compound  symmetry  method  remark  result
RuNbO4  Cmmm  DFT-PBE  -  unit cell volume (Z = 2) 137.2 Å³
Zr2NP  R-3m  PET-OMat-S (machine-learned potential)  -  cell volume (hexagonal axes, Z = 3) 182.7 Å³; volume per atom 15.23 Å³
cubic Mo6CoRh  Pm-3, No. 200  SevenNet-0 (machine-learned potential)  -  volume of the conventional unit cell 121.7 Å³; number of formula units Z 1
hexagonal TiNiGa  P-62m, No. 189  DFT-r2SCAN  -  volume of the conventional unit cell (Z = 3) 122.8 Å³
Ta4MoSe10  Cm  r2SCAN+D3(BJ)  -  volume of the unit cell (30 atoms) 651.9 Å³; volume per atom 21.73 Å³
hexagonal AlCl3O3  P6_3/m, No. 176  r2SCAN+D4  -  cell volume 274.0 Å³; number of atoms in the cell 14; volume per atom 19.57 Å³
orthorhombic HoRhSb  Pnma, No. 62  DFT-r2SCAN  -  volume of the conventional unit cell (12 atoms) 250.3 Å³
orthorhombic Sn2CuO3  Pmmn, No. 59  r2SCAN+D3(BJ)  -  unit cell volume (12 atoms) 169.5 Å³
hexagonal Na2MgPb  P6_3/mmc, No. 194  MACE-MPA-0 (machine-learned potential)  -  volume of the conventional unit cell (8 atoms) 232.4 Å³
monoclinic TlY5Te5  Cm, No. 8  DFT-r2SCAN  -  conventional cell volume 707.1 Å³; number of formula units Z 2
wolframite-type NiMoO4  P2/c  SevenNet-0 (machine-learned potential)  not the ground state  unit cell volume (12 atoms) 133.8 Å³
orthorhombic MgHg2ZnTe4  Pmm2, No. 25  DFT-HSE06  doubtful: two programs disagree under PBEsol  volume of the unit cell (8 atoms) 266.0 Å³